Calculated properties

Cs2ZnSi (Cmcm, orthorhombic) by SCAN => volume 37.7 Å^3/atom